Calculated properties

When an isolated sheet of nickel tin telluride Ni2SnTe2 is calculated with DFT (LDA), the DOS within ~0.2 eV of EF is 0.548 states/eV per atom.
We ran DFT (PBEsol) on YAu intermetallic in Cmcm and found that its DOS within ~0.2 eV of EF is 0.681 states/eV per atom, its ⟨vF⟩ is 3.854 10⁵ m/s, its ħω_p (directional average) is 3.788 eV and its direction-averaged ρλ is 15.79 10⁻¹⁶ Ω m².
When ZrSnSe2Te2 in P-3m1 is calculated with DFT (LDA), the DOS within ~0.2 eV of EF is 0.204 states/eV per atom.
We ran hybrid DFT (HSE06) on PdO2F in C2221 (+3% biaxial strain parallel to (010), zero out-of-plane strain) and found that its DOS within ~0.2 eV of EF is 0.390 states/eV per atom.
When Sc2CH2 in P-3m1 is calculated with LDA (VWN), the DOS within ~0.2 eV of EF is 0.150 states/eV per atom.
We ran DFT (PBEsol) on the (101) face of Ti4Rh5Al intermetallic in P4/mmm (11.5 Å thick) and found that its DOS within ~0.2 eV of EF is 0.810 states/eV per atom.
When Nb3Ru intermetallic in Cmcm (+3% equibiaxial strain in (001)) is calculated with DFT (LDA), the DOS within ~0.2 eV of EF is 0.609 states/eV per atom.
When L10 VPt (+4.5% biaxial strain parallel to (100), zero out-of-plane strain) is calculated with HSE12s, the DOS within ~0.2 eV of EF is 0.508 states/eV per atom, the ⟨vF⟩ is 6.241 10⁵ m/s, the strain-induced change in total energy is 107.7 meV/atom and the mean in-plane normal stress in the tension-positive convention is 24.79 GPa.
When Cu3Au-type TiPt3 (-1% strain applied along the [110] axis) is calculated with WC (remark: doubtful), the DOS within ~0.2 eV of EF is 0.472 states/eV per atom and the ⟨vF⟩ is 2.388 10⁵ m/s.
When nickel germanide (NiGe) in P63/mmc is calculated with MS2, the DOS within ~0.2 eV of EF is 0.454 states/eV per atom and the ⟨vF⟩ is 7.078 10⁵ m/s.
We ran hybrid DFT (HSE06) on the (11-20) surface of Co2NiCu in R3m (6.2 Å film) and found that its DOS within ~0.2 eV of EF is 0.202 states/eV per atom, its spin polarization near the Fermi level is 22.68 % and its maximum atom-resolved spin moment is 2.255 μB.
When Pt2In2Sn intermetallic in P-3m1 is calculated with GAM, the DOS within ~0.2 eV of EF is 0.298 states/eV per atom.
We ran TM on manganese aluminum (MnAl) in Pm-3m (+1.5% strain applied along the [111] axis) and found that its DOS within ~0.2 eV of EF is 0.973 states/eV per atom, its ⟨vF⟩ is 2.749 10⁵ m/s, its spin polarization near the Fermi level is -81.48 %, its maximum atom-resolved spin moment is 1.908 μB, its strain-induced change in total energy is 1.901 meV/atom and its tension-positive uniaxial stress is 4.490 GPa. Measurements on unstrained MnAl (τ, P4/mmm) find an ordered moment of 1.94 μB (for Mn).
We ran DFT (PBEsol) on the (101) face of Ti4Fe5Ga intermetallic in P4/mmm (11.4 Å thick) and found that its DOS within ~0.2 eV of EF is 0.529 states/eV per atom, its spin polarization near the Fermi level is -12.98 % and its maximum atom-resolved spin moment is 2.599 μB.
When V5Ru intermetallic in Cmmm (-1.5% equibiaxial strain in (100)) is calculated with DFT (r2SCAN), the DOS within ~0.2 eV of EF is 0.889 states/eV per atom, the strain-induced change in total energy is 5.103 meV/atom and the mean in-plane normal stress in the tension-positive convention is -4.566 GPa.
We ran DFT (LDA) on CrAl3 in I4/mmm (+1% uniaxial strain along [001]) (remark: not the ground state) and found that its DOS within ~0.2 eV of EF is 0.598 states/eV per atom, its spin polarization near the Fermi level is 28.46 %, its maximum atom-resolved spin moment is 1.755 μB, its magnetocrystalline anisotropy energy (positive for an easy axis) is 0.013 meV/atom, its MAE per unit volume (positive for easy-axis anisotropy) is 0.152 MJ/m³ and its orbital moment m_orb of the most strongly magnetic element is 0.003 μB.